Simulation summary

* CuBa2PO [P63/mmc, #194]: DFT (r2SCAN) unit cell volume 224.5 Å³, number of formula units Z 2
* BaFeGaAl2 [P4/mmm]: DFT (r2SCAN) unit-cell volume 105.9 Å³, number of atoms in the cell 5
* Pt3NiCo4W4Ti4 [Immm, #71]: optPBE-vdW unit cell volume (Z = 2) 451.6 Å³, volume per atom 14.11 Å³
* Hf3SiGe2O12 [P2, #3]: DFT (PBE) conventional cell volume 356.6 Å³, number of atoms in the cell 18
* Sn3Pt2RhSc3 [P-62m, #189]: DFT (r2SCAN) unit cell volume 171.8 Å³, number of atoms in the cell 9
* PbSn6Si3 [R3m, #160]: DFT (LDA) unit cell volume (hexagonal axes, 30 atoms) 904.8 Å³
* RbNCO [R3m, #160]: DFT (r2SCAN) unit cell volume (hexagonal axes) 275.0 Å³, number of formula units Z 3
* InMg2CuS4 [Pmn21, #31]: DFT (r2SCAN) conventional cell volume 352.5 Å³, number of atoms in the cell 16, volume per atom 22.03 Å³
* AgAu4Cr [Cmc21, #36]: DFT (PBE) conventional cell volume (Z = 4) 428.9 Å³
* Al2In6Sb5As3 [C2, #5]: AM05 volume of the conventional unit cell (32 atoms) 996.5 Å³
* Ga2NiCuZr8 [P422, #89]: MACE-MPA-0 (machine-learned potential) cell volume (12 atoms) 236.5 Å³
* Cd2HgSe2S [Cmc21, #36]: HSEsol conventional cell volume 645.8 Å³, number of formula units Z 4, volume per atom 26.91 Å³
* SnGaTi6 [P-6m2, #187]: DFT (PBE) unit cell volume 137.7 Å³, number of formula units Z 1, volume per atom 17.21 Å³
* Hf2Al2C3 [C2/m]: DFT (PBEsol) conventional cell volume 174.5 Å³, number of atoms in the cell 14
* GeNi3Si4 [R3, #146]: DFT (PBE) unit cell volume (hexagonal axes, Z = 3) 313.8 Å³
* Ba2Cu2BiSbF2 [P4mm]: DFT (r2SCAN) unit cell volume (8 atoms) 186.3 Å³, volume per atom 23.29 Å³